## Ca$_{2}$In$_{3}$Ir [P6$_{3}$/mmc]
r²SCAN results
E$_{hull}$: 41 meV/atom
E$_{coh}$: 3.62 eV/atom
D(E$_{F}$): 0.45 per eV per atom
bare electronic specific heat coefficient γ: 6.42 mJ/(mol K²)
density: 7.40 g cm⁻³
formation energy E$_{f}$ calculated with spin–orbit coupling (SOC): -0.545 eV/atom